DFT results

According to hybrid DFT (HSE06), the Zr-Zn-In-Sn compound Zr6Zn4InSn (I4/mmm) has a volume of the conventional unit cell (Z = 2) of 470.3 Å³.
According to DFT (r2SCAN), Ti (Im-3m) has a volume of the conventional unit cell of 34.39 Å³, a number of atoms in the cell of 2 and a volume per atom of 17.19 Å³.
At the DFT-LDA level, Hg3ZnS4 (Amm2) shows a volume of the conventional unit cell of 370.1 Å³ and a number of formula units Z of 2.
According to rVV10, ZrMoS4 (zirconium molybdenum sulfide) (P2/m) has a volume of the conventional unit cell of 122.5 Å³ and a number of formula units Z of 1.
According to PET-OMAD-S (machine-learned potential), Na3OI (Pm-3m) has a volume of the conventional unit cell (5 atoms) of 102.2 Å³.
According to DFT (PBE), LiMoF4 (P-1) has a volume of the conventional unit cell of 145.4 Å³ and a number of formula units Z of 2.
At the CHGNet 0.3.0 (machine-learned potential) level, PbMgSeTe (P3m1) shows a volume of the conventional unit cell (4 atoms) of 136.9 Å³.
According to DFT (r2SCAN), Y7Te (yttrium telluride) (Cmcm) has a volume of the conventional unit cell (32 atoms) of 1017 Å³.
At the PET-OMat-S (machine-learned potential) level, Na3SbSe3S (R3m) shows a volume of the conventional unit cell (hexagonal axes, Z = 3) of 635.1 Å³ and a volume per atom of 26.46 Å³.
At the DFT (r2SCAN) level, CuAsO2 (C2) shows a volume of the conventional unit cell (Z = 4) of 235.1 Å³.
According to PET-OMat-S+D3(BJ) (machine-learned potential), Cd4Ca4AsP3Cl4 (P-6m2) has a volume of the conventional unit cell of 432.0 Å³, a number of formula units Z of 1 and a volume per atom of 27.00 Å³.
At the r2SCAN+U level, Zn2GaMoO5 (zinc gallium molybdenum oxide) (P6_3/mmc) shows a volume of the conventional unit cell (Z = 2) of 207.4 Å³.
At the DFT (r2SCAN) level, the Hf-Ru-Pt-Cu compound HfRuPtCu (Pmmm) shows a volume of the conventional unit cell of 59.88 Å³ and a number of atoms in the cell of 4.
At the DFT (PBEsol) level, MgTi2RuH4 (magnesium titanium ruthenium hydride) (P4/mmm) shows a volume of the conventional unit cell (Z = 1) of 73.12 Å³.
At the MACE-MPA-0 (machine-learned potential) level, Sr3CdIrO6 (R-3c) shows a volume of the conventional unit cell (hexagonal axes) of 978.2 Å³ and a number of atoms in the cell of 66.
At the DFT (r2SCAN) level, the Nb-Rh-Zn compound NbRh5Zn4 (P4/mmm) shows a volume of the conventional unit cell (Z = 1) of 139.1 Å³ and a volume per atom of 13.91 Å³.
At the SevenNet-l3i5 (machine-learned potential) level, magnesium telluride (R3m) shows a volume of the conventional unit cell (hexagonal axes, 24 atoms) of 829.9 Å³ and a volume per atom of 34.58 Å³.
At the DFT (r2SCAN) level, the Ag-Cu-Ni-Sn compound AgCu3Ni2Sn2 (Pmm2) shows a volume of the conventional unit cell of 114.3 Å³ and a number of formula units Z of 1.
At the OFR2 level, epsilon-plutonium (remark: not the ground state) shows a volume of the conventional unit cell of 50.36 Å³, a number of atoms in the cell of 2 and a volume per atom of 25.18 Å³.
According to DFT (PBEsol), the Sr-Pt-Cd-Ga compound Sr2PtCd3Ga4 (P-4m2) has a volume of the conventional unit cell of 220.5 Å³ and a number of formula units Z of 1.
At the optB88-vdW level, AsP5 (Cm) shows a volume of the conventional unit cell (12 atoms) of 252.1 Å³.
According to DFT (r2SCAN), CuCd2InSe4 (Cm) has a volume of the conventional unit cell (16 atoms) of 426.8 Å³.
According to r2SCAN+rVV10, Zr3NbS8 (zirconium niobium sulfide) (R-3m) has a volume of the conventional unit cell (hexagonal axes, 36 atoms) of 806.4 Å³ and a volume per atom of 22.40 Å³.
At the PET-MAD-S 1.6 (machine-learned potential) level, the Ti-Li compound TiLi (P4/nmm) (remark: doubtful: it relaxed to a cell whose proportions differ from the given one's by over 8%) shows a volume of the conventional unit cell of 74.28 Å³ and a number of formula units Z of 2.